{"compound": "F8Na2SrW", "space_group": "Pmmm, #47", "method": "HSE06", "maximum absolute site-projected moment within W spheres [Bohr magnetons]": 1.03}
{"compound": "BaSn", "space_group": "Cmcm", "method": "r²SCAN", "rigidity modulus [GPa]": 18.0, "Young's modulus [GPa]": 45.1, "negative ratio of transverse to axial strain": 0.25, "theoretical density [g/cc]": 5.32, "bulk modulus B [GPa]": 30.4, "universal anisotropy index A^U": 0.68}
{"compound": "IrRuScTa", "space_group": "F-43m, #216", "method": "r²SCAN", "interband ε2 at 3 eV": 20, "interband ε2 at 5 eV": 15}
{"compound": "Cu2InS4Si", "space_group": "I-42m, #121", "method": "HSEsol+SOC", "electronic density of states near the Fermi level (within about 0.2 eV) [states/eV per atom]": 0.214}
{"compound": "Pd6PtTi", "space_group": "P4/mmm, #123", "method": "r²SCAN", "N(EF) with SOC [per eV per atom]": 1.01}
{"compound": "BrHHg2O2", "space_group": "Cmmm, #65", "method": "r²SCAN", "electron band mass [mₑ]": 0.32}
{"compound": "Bi3InSe8Sn2", "space_group": "C2/m, #12", "system": "H at an interstitial site", "method": "HSE06", "(0/+) thermodynamic transition level above the valence band edge [eV]": 0.65, "(0/+) thermodynamic transition level below the conduction band edge [eV]": 0.00}
{"compound": "Ag(100)–ML GaSe interface", "method": "r²SCAN+rVV10", "unrelaxed W_sep [J m-2]": 0.507, "equilibrium interlayer distance deq [angstrom]": 2.779, "work function Φ of the contact [eV]": 4.303, "vacuum level (VL) shift due to the added sheet [eV]": -0.388}